When As at the N position (site 3 of 4) in ordered Sc0.875Al0.125N (No. 10) (1 of 16 replaced) is calculated with DFT (r2SCAN) (remark: doubtful: a reported test of magnetic order or of stability may not show what is said of it), the average distance from the dopant site to its 6 nearest neighbors is 2.473 angstrom and the change in average atomic volume is 7.269 %.

We ran DFT (r2SCAN) on Y3Sc3IrTe2 (P-62m) and found that its resistivity × MFP, worst axis is 58.3 ×10⁻¹⁶ Ω m² and its spin polarization of the current is 24 %.

When antisite Al on the Hf sublattice in Ca2Al2Hf2O9 (No. 60) is calculated with r2SCAN with HSE06 band edges, the (-/0) acceptor level above the valence band is 1.74 eV and the (-/0) acceptor level below the conduction band is 5.10 eV.

We ran DD-RSH-CAM on a missing S atom in ordered Hg0.5Cd0.25Zn0.25S (No. 121) (remark: further charges may be stable) and found that its (0/2+) transition level above the valence band is 1.23 eV and its (0/2+) transition level below the conduction band is 0.50 eV.

When CdSnTe2 (P4/mmm) is calculated with DFT (r2SCAN), the electronic density of states near the Fermi level (within about 0.2 eV) is 0.183 states/eV per atom, the mean carrier speed at the Fermi energy is 7.260 10⁵ m/s, the Hill shear modulus is 24.70 GPa, the VRH Young's modulus is 63.36 GPa, the C11 is 80.36 GPa and the C12 is 43.99 GPa.

When crystalline TaZrC2 on a-HfO2, with 4.5 interfacial O atoms per nm² is calculated with DFT (r2SCAN) (remark: a learned potential made the glass), the electrode work function (WF) after interface cleavage is 4.746 eV.

When PbZnS2 (Pmn21) (at 1 GPa) is calculated with hybrid DFT (HSE06), the theoretical minimum direct energy gap is 1.686 eV.

We ran DFT (r2SCAN) on Zn2BeO3 (No. 44) and found that its electron effective mass me* along the b direction is 0.32 m₀, its c-axis electron effective mass is 0.32 m₀ and its effective electron mass in the a direction is 0.33 m₀.

We ran AM05 on TiFe2Ga (No. 225) (under biaxial strain of +1.5% in the (001) plane) and found that its net spin moment is 0.23 μB per atom.

When zirconium disulfide (No. 227) is calculated with DFT (r2SCAN), the r²SCAN energy gap without spin-orbit interaction is 0.79 eV. In the lab, ZrS2 (phase not stated) shows a band gap of 1.68 eV (indirect).

When Sc2Ag3Sb3 (No. 44) is calculated with r2SCAN+rVV10, the net spin moment is 0.00 μB per atom.

When MnFeTi2O6 (P1) is calculated with r2SCAN+U shifted to the HSE06 gap, the RI (long-wavelength limit) is 2.31, the electronic dielectric constant is 5.31, the n at 589 nm is 2.45, the optical anisotropy Δn in the long-wavelength limit is 0.138, the Δn(589 nm) is 0.151 and the photon energy at which the direct absorption coefficient reaches 1 μm⁻¹ is 2.67 eV.

When La3AuIn3Ge2 (No. 189) is calculated with DFT (r2SCAN), the electric field gradient Vzz at La is 3.70 ×10²¹ V/m², the EFG asymmetry (La) is 0.41, the La NQCC (absolute value) is 18.4 MHz, the highest La NQR frequency is 3.89 MHz, the electric field gradient Vzz at In is -6.54 ×10²¹ V/m² and the EFG asymmetry (In) is 0.63.

We ran r2SCAN+U on CaMnFeF6 (No. 102) and found that its Mn NQCC (absolute value) is 24.1 MHz, its highest Mn NQR frequency is 7.00 MHz, its electric field gradient Vzz at Fe is 18.3 ×10²¹ V/m² and its EFG asymmetry (Fe) is 0.24.

When B2 PdCu (No. 221) is calculated with DFT (r2SCAN), the high-energy cut-off of the phonon spectrum is 29 meV.

When indium sulfide (No. 44) is calculated with r2SCAN+rVV10, the electron band mass is 0.22 m₀.

We ran DFT (r2SCAN) on ZnThN2 (No. 166) and found that its density of states effective mass for electrons is 3.0 m₀, its NC (300 K) is 1.3e+20 cm^-3, its energy separation to the next conduction band is 1.44 eV, its effective mass of holes is 0.89 m₀, its valence band DOS mass is 2.1 m₀ and its valence band effective density of states Nv at room temperature is 7.7e+19 cm^-3.

We ran DFT (r2SCAN) on BaPaUO6 (No. 163) and found that its electron band mass is 4.90 m₀.

When C10H12Cl2CuO6 (No. 15) is calculated with r2SCAN+rVV10, the stiffness coefficient c11 is 24.0 GPa, the stiffness coefficient c12 is 10.1 GPa, the stiffness coefficient c13 is 10.5 GPa, the stiffness coefficient c22 is 171 GPa, the stiffness coefficient c23 is 13.7 GPa and the stiffness coefficient c33 is 25.9 GPa.

We ran DFT (r2SCAN) on Na3PaPu2N6 (No. 12) and found that its Pu spin moment magnitude (with SOC) is 2.90 μ_B.

We ran DFT (r2SCAN) on LiSr4B3P6 (Im-3m) and found that its atomic volume is 24.9 A^3/atom.

When FrCmCl4 (No. 2) is calculated with r2SCAN+rVV10, the density of states effective mass for electrons is 23 m₀, the NC (300 K) is 2.7e+21 cm^-3, the energy of the next same-spin conduction band above the lowest conduction band is 0.04 eV, the effective mass of holes is 6.5 m₀, the valence band DOS mass is 7.6 m₀ and the valence band effective density of states Nv at room temperature is 5.2e+20 cm^-3.

When C8H28AgBiBr8N4 (P-1) is calculated with r2SCAN+rVV10, the theoretical minimum direct energy gap is 2.82 eV and the theoretical band gap with SOC is 1.78 eV.

We ran DFT (r2SCAN) on Ba2Cu3Zn (No. 69) and found that its ΔEf is -0.03 eV per atom.